compound; space group; functional; result
AuGa2; Fm-3m, no. 225; DFT (PBEsol); cell volume V (12 atoms) 230.3 Å³
AlB2N3; Imm2; DFT (PBE); "cell volume V 88.46 Å³; number of formula units Z 2; volume per atom 7.372 Å³"
Ni10ZnP3; P-3m1; r2SCAN meta-GGA; "cell volume V 460.7 Å³; number of formula units Z 3"
K2PtS2; Immm; PET-OMAD-S (machine-learned potential); cell volume V (Z = 2) 235.9 Å³
NbCoP; Pnma, no. 62; r²SCAN+rVV10; cell volume V (Z = 4) 150.2 Å³
AlBiO4; P3_221, no. 154; MACE-MPA-0 (machine-learned potential); "cell volume V 291.1 Å³; number of formula units Z 3"
Sr2Cu2ZnO2Se2; I4/mmm, no. 139; DFT-LDA; cell volume V (Z = 2) 283.9 Å³
Co3Ge2S2; R-3m, no. 166; BLYP; cell volume V (hexagonal axes, 21 atoms) 317.8 Å³
LiZrNO; Pmmn, no. 59; r2SCAN meta-GGA; "cell volume V 87.36 Å³; number of atoms in the cell 8"
YNiAl; P-62m; B3LYP; "cell volume V 167.3 Å³; number of formula units Z 3"
CdHgSe2; R3m, no. 160; PET-MAD-S 1.6 (machine-learned potential); "cell volume V (hexagonal axes) 351.9 Å³; number of formula units Z 3"
BiRuAl2O6; R3, no. 146; DFT (PBEsol); "cell volume V (hexagonal axes, Z = 3) 314.8 Å³; volume per atom 10.49 Å³"
SnGeBi4Te8; C2/m, no. 12; rev-vdW-DF2; "cell volume V 933.0 Å³; number of formula units Z 2"
Cs2Pa3ReO12; R-3m, no. 166; r2SCAN meta-GGA; cell volume V (hexagonal axes, Z = 3) 1043 Å³
MgZnGe2O6; R3, no. 146; DFT (PBE); "cell volume V (hexagonal axes) 306.5 Å³; number of atoms in the cell 30"
Sc6In2O; Fm-3m, no. 225; r2SCAN meta-GGA; cell volume V (36 atoms) 724.3 Å³